Calculated properties

crystal	symmetry	case	functional	remark	result
ZrVCN	No. 109	-	PBEsol+DMFT	-	largest persistent d-electron local moment in the paramagnet 0.530 μB; largest instantaneous d-electron local moment 1.846 μB; QP mass enhancement 1.520
Pd2KCs3H4	No. 38	using the Cs3RbPd2H4 cell parameters	GGA-PBEsol	-	mean NN distance 2.234 angstrom; average K-site bond length (5 nearest neighbors) 3.096 angstrom
RhMg2Ca	No. 62	-	r²SCAN	-	NN Mg–Rh separation 2.72 angstrom; NN Ca–Rh separation 2.92 angstrom
Rh6SrSb4	No. 187	-	r²SCAN	-	imaginary part of the interband dielectric function at 3 eV 12; imaginary part of the interband dielectric function at 5 eV 7.3
Sr4TiSnO8	C2/m	-	GGA-PBEsol	doubtful	hole effective mass (harmonic mean over directions) 2.009 m_0
GaAuCa2	No. 225	-	HSE	-	DOS near E_F (about ±0.4 eV) 0.483 states/eV per atom
Mo3Sc2O12	No. 60	Mg_Sc defect, defect formation energy minimized over growth conditions	r2SCAN with HSE06 band edges	-	formation energy with the Fermi level at midgap 0.68 eV
PdTaB	No. 63	-	r²SCAN	-	volume-normalised absorption cross-section of a small spherical particle in water over 400–700 nm 12 μm²/μm³; volume-normalised absorption cross-section of a small spherical particle in water over 700–1350 nm 4.4 μm²/μm³
MnLa2BaN4	No. 63	-	r²SCAN	-	magnetization M 0.00 Bohr magnetons per atom
In0.25Ga0.75N/In0.0625Al0.3125Ga0.625N on GaN(10−10)	-	-	HSE06 with spin–orbit coupling	-	conduction band offset ΔE_c (positive if lower in In0.25Ga0.75N) 0.748 eV; theoretical band gap of In0.25Ga0.75N 2.43 eV; theoretical band gap of In0.0625Al0.3125Ga0.625N 3.43 eV
Bi2Pd3As	No. 36	-	r²SCAN	-	theoretical electronic band gap 0.00 eV
NaSrIrCl6	P-31c	-	r2SCAN+rVV10	-	EFG V_zz (Na) 0.067 ×10²¹ V/m²; electric field gradient asymmetry η at the sodium nucleus 0.00; Na quadrupolar coupling magnitude 0.169 MHz; highest nuclear quadrupole resonance frequency of sodium 0.085 MHz; EFG V_zz (Sr) 4.25 ×10²¹ V/m²; electric field gradient asymmetry η at the strontium nucleus 0.00
InTi2Hf2	No. 47	(1,1) superlattice	PET-OMat-S (machine-learned potential)	-	ΔE_f -0.06 eV per atom
Cu2Ag2F5	No. 8	-	r²SCAN	-	volume 13.1 Å³/atom
CuBa2O3	No. 71	Ti_Ba defect, substituted fraction x = 1/10	HSE	doubtful: the cells may be in different spin or electronic states, so their differences needn't come from the stated change	substitution energy -3.19 eV
Ni4Zr2HfSi4	No. 71	-	r²SCAN	-	imaginary part of the interband dielectric function at 3 eV 15; imaginary part of the interband dielectric function at 5 eV 10